First-principles data

1. Ge₄SSe₂Te (C2/m): PET-OMAD-S (machine-learned potential) cell volume V 350.4 Å³, number of formula units Z 2, volume per atom 21.90 Å³
2. Hg4Zn2S3Se3 (P3m1): GAM cell volume V 333.7 Å³, number of formula units Z 1
3. Ru2VGe (Fm-3m): DFT-r2SCAN volume of the unit cell (16 atoms) 214.1 Å³, volume per atom 13.38 Å³
4. Rb4Cd2PbSn (Amm2): DFT-r2SCAN unit cell volume 680.6 Å³, number of atoms in the cell 16, volume per atom 42.54 Å³
5. rock-salt HfN (Fm-3m): DFT-PBE unit-cell volume 93.23 Å³, number of formula units Z 4
6. SiSO (I2₁2₁2₁): PET-OMAD-S (machine-learned potential) volume of the unit cell 219.1 Å³, number of atoms in the cell 12
7. Y₃O₄F (C2/c): DFT-r2SCAN cell volume V 468.8 Å³, number of formula units Z 4
8. Cs₆H₅F (C2/m): r2SCAN+rVV10 volume of the unit cell 720.7 Å³, number of atoms in the cell 24
9. Ir₂TaMg (P4/mmm): PBEsol+SOC unit cell volume 61.94 Å³, number of formula units Z 1
10. Ir₂KGe₂ (I4/mmm): DFT-PBEsol unit cell volume (Z = 2) 191.1 Å³
11. RBBF (R32): r2SCAN+rVV10 volume of the conventional unit cell (hexagonal axes) 327.8 Å³, number of formula units Z 3
12. YZrAs2 (R-3m): DFT-r2SCAN cell volume (hexagonal axes) 266.8 Å³, number of atoms in the cell 12, volume per atom 22.23 Å³
13. Pt₄Ni₄Ge₃Ti₅ (Pm): MACE-MPA-0 (machine-learned potential) unit cell volume (16 atoms) 233.9 Å³
14. wurtzite zinc telluride: PET-MAD-S 1.6 (machine-learned potential) unit cell volume 114.1 Å³, number of formula units Z 2
15. Ir₃AgNiRh (Amm2): BEEF-vdW unit-cell volume (12 atoms) 177.2 Å³
16. SrLi₄K₂Ge₂₄P₂₄ (P4/m): DFT-r2SCAN unit cell volume 1266 Å³, number of atoms in the cell 55
17. Ru₂SrBaTe₂O₁₂ (C2): DFT-r2SCAN volume of the conventional unit cell 533.3 Å³, number of formula units Z 2, volume per atom 14.81 Å³
18. HfBa₂SeS₃ (Immm): r2SCAN+rVV10 unit-cell volume 397.6 Å³, number of formula units Z 2, volume per atom 28.40 Å³
19. hexagonal-diamond Ge (P63/mmc): DFT-r2SCAN unit cell volume 91.28 Å³, number of atoms in the cell 4
20. NiMnSb₂ (P3̄m1): r2SCAN+rVV10 cell volume V (4 atoms) 75.96 Å³
21. TiSiO4 (C2): PET-OMat-S (machine-learned potential) unit cell volume (24 atoms) 457.6 Å³, volume per atom 19.07 Å³
22. Sn₃InAu (Cc): DFT-r2SCAN unit-cell volume (Z = 4) 504.2 Å³, volume per atom 25.21 Å³
23. silicon: DFT-PBE unit cell volume 163.5 Å³, number of atoms in the cell 8
24. Pd₂Mg₃Y₁₂ (I4/mmm): DFT-r2SCAN unit cell volume (34 atoms) 986.3 Å³, volume per atom 29.01 Å³
25. copper silver selenide (Cmcm): DFT (LDA) volume of the conventional unit cell 220.1 Å³, number of atoms in the cell 12
26. GeSc2Se2Te2 (Imm2): PET-OMAD-S (machine-learned potential) unit cell volume (14 atoms) 356.0 Å³
27. CrMo₂Zr₃N₆ (P3m1): SevenNet-0 (machine-learned potential) (remark: not the ground state) conventional cell volume 130.3 Å³, number of atoms in the cell 12
28. NbTaAs₂P₂ (P1): HISS conventional cell volume 99.78 Å³, number of formula units Z 1
29. Ta₂CO (P4/mmm): rev-vdW-DF2 cell volume V 44.36 Å³, number of atoms in the cell 4, volume per atom 11.09 Å³
30. PtIrGeSi (P2₁/m): PET-OMat-S (machine-learned potential) unit cell volume (8 atoms) 125.5 Å³, volume per atom 15.69 Å³
31. ytterbium oxybromide (P4/nmm): optB86b-vdW unit-cell volume (6 atoms) 116.6 Å³, volume per atom 19.43 Å³
32. PdTeO3 (C2/m): r2SCAN+rVV10 cell volume (20 atoms) 268.0 Å³